First-principles data

formula	space group	method	electron effective mass [m_e]
Pb(SCN)Cl	Pnma, No. 62	r2SCAN	1.80